{"compound": "Sc2V2As3PO16", "space_group": "Cm", "method": "hybrid DFT (HSE06)", "remark": "doubtful: it includes the strain energy of another functional's geometry", "mixing enthalpy with respect to C2/m ScVP2O8 and C2/m ScVAs2O8 [meV per atom]": 5.281}